Computed values

Compound & Symmetry & Method & Result \\
\hline
pyrophyllite dehydroxylate (Al$_{2}$Si$_{4}$O$_{11}$) & - & GGA-PBE & cell volume V (Z = 1) 245.1 Å³ \\
Ba2 In1 O6 Zr1 & Fm$\bar{3}$m & r²SCAN & cell volume V (40 atoms) 603.6 Å³ \\
cubic TiF$_{3}$ & Pm$\bar{3}$m & r²SCAN & cell volume V 60.19 Å³; number of formula units Z 1 \\
hexagonal TaNbP$_{2}$ & P$\bar{6}$m2 & PET-OMat-S (machine-learned potential) & cell volume V 128.6 Å³; number of formula units Z 2 \\
RbLiTl2Cl8 & R32 & r2SCAN+rVV10 & cell volume V (hexagonal axes, 36 atoms) 1007 Å³ \\
TlSiTe3 & R-3 & r²SCAN & cell volume V (hexagonal axes, Z = 6) 1001 Å³ \\
monoclinic PdS$_{2}$Cl$_{2}$ & C2/m & r2SCAN+D3(BJ) & cell volume V 206.8 Å³; number of atoms in the cell 10 \\
cubic Y$_{4}$ScRh$_{6}$Ge$_{6}$ & Im$\bar{3}$m & r²SCAN & cell volume V 614.7 Å³; number of formula units Z 2; volume per atom 18.08 Å³ \\